Simulation summary

Ni$_2$PtFe [Pmmm] / DFT-PBEsol / volume of the unit cell (Z = 1) 47.78 Å³
La4AlSn8 [Pmm2] / DFT-r2SCAN / cell volume 377.5 Å³ / number of atoms in the cell 13
Bi$_3$InAg$_4$Sr$_2$ [P$\bar{4}$m2] / r²SCAN+rVV10 / volume of the conventional unit cell 268.8 Å³ / number of atoms in the cell 10
SnTe$_2$O$_6$ [P2$_1$] / DFT-r2SCAN / volume of the conventional unit cell 283.1 Å³ / number of formula units Z 2
IrMn$_5$Ti$_6$ [Immm] / DFT-r2SCAN / unit cell volume 329.5 Å³ / number of formula units Z 2
Zr$_2$Sc$_3$Sb$_3$ [P6$_3$/mcm] / DFT-r2SCAN / conventional cell volume 365.6 Å³ / number of formula units Z 2
Ni$_3$La$_2$Si$_5$ [Ibam] / DFT-r2SCAN / cell volume 650.8 Å³ / number of formula units Z 4
PtYbGe [Pnma] / DFT-r2SCAN / conventional cell volume 229.3 Å³ / number of formula units Z 4
MgLi$_3$ [Fm$\bar{3}$m] / DFT-PBE / cell volume 324.0 Å³ / number of atoms in the cell 16
InOBr [Pmmn] / r²SCAN+D3(BJ) / cell volume (Z = 2) 128.3 Å³
AgSbSe$_2$ [R$\bar{3}$m] / DFT-r2SCAN / unit cell volume (hexagonal axes) 286.2 Å³ / number of atoms in the cell 12
Ag$_4$Nb [I4/m] / DFT-r2SCAN / cell volume (Z = 2) 172.5 Å³
RuBa$_2$NaO$_6$ [Fm$\bar{3}$m] / DFT-PBEsol / conventional cell volume 548.6 Å³ / number of atoms in the cell 40
Rb3CeU2Te6 [C2/m] / r²SCAN+rVV10 / volume of the conventional unit cell (24 atoms) 944.9 Å³ / volume per atom 39.37 Å³
Bi2Ga4O9 [Pbam] / RPBE / volume of the conventional unit cell (Z = 2) 424.8 Å³ / volume per atom 14.16 Å³
InAuNi$_2$ [P4/mmm] / LAK / unit cell volume 61.08 Å³ / number of formula units Z 1